- Ag<sub>2</sub>Cl<sub>8</sub>NpSr [No. 2]: r2SCAN+U hull distance 46 meV/atom, density 3.88 g cm⁻³